Computed values

Task: estimate the r²SCAN result for rhombohedral RhLa3O6 in R-3, no. 148.
Answer: unit cell volume (hexagonal axes, Z = 6) 930.0 Å³

Task: estimate the SCAN+rVV10 result for TaNi6Cu in P-6m2.
Answer: unit cell volume 89.10 Å³, number of formula units Z 1 and volume per atom 11.14 Å³

Q: What does GAM give for ZrTiTa2Ge2 in I4mm?
A: The unit cell volume is 214.5 Å³ and the number of atoms in the cell is 12.

Q: What does r2SCAN+rVV10 give for monoclinic NpY2K3Te6 in C2/m, no. 12?
A: The unit cell volume (24 atoms) is 854.2 Å³.

Q: What does r²SCAN give for VW8AlSi2 in P42/mmc?
A: The unit cell volume (Z = 2) is 354.5 Å³ and the volume per atom is 14.77 Å³.

Task: estimate the r²SCAN result for rhombohedral MgLiCsH4 in R3m, no. 160.
Answer: unit cell volume (hexagonal axes, Z = 12) 1213 Å³

Q: What does r2SCAN+D4 give for monoclinic SbTeSe4 in P2/m, no. 10?
A: The unit cell volume (Z = 1) is 163.0 Å³.

Task: estimate the r2SCAN+rVV10 result for LuScO2I2 in C2/m.
Answer: unit cell volume 560.9 Å³ and number of formula units Z 4

Q: What does LDA give for cubic K3As in Fm-3m, no. 225?
A: The unit cell volume is 477.1 Å³ and the number of formula units Z is 4.

Q: What does GGA-PBEsol give for tetragonal Nb5Ge3?
A: The unit cell volume (32 atoms) is 521.9 Å³.

Q: What does OFR2 give for orthorhombic RhCeAs in Pnma, no. 62?
A: The unit cell volume is 236.5 Å³ and the number of formula units Z is 4.

Q: What does r²SCAN give for hexagonal AgBaSi in P6_3/mmc, no. 194?
A: The unit cell volume (6 atoms) is 168.3 Å³.

Q: What does r²SCAN give for monoclinic Ni3ZrSi2 in C2/m, no. 12?
A: The unit cell volume (Z = 6) is 467.3 Å³ and the volume per atom is 12.98 Å³.

Q: What does MACE-MPA-0 (machine-learned potential) give for NpSi2 in C2/c?
A: The unit cell volume is 219.1 Å³, the number of formula units Z is 4 and the volume per atom is 18.26 Å³.

Task: estimate the HSE result for orthorhombic NiCdLa4O4 in Cmmm, no. 65.
Answer: unit cell volume (Z = 2) 437.8 Å³

Q: What does HSE give for Na4B2O5 in C2/c?
A: The unit cell volume (44 atoms) is 570.7 Å³.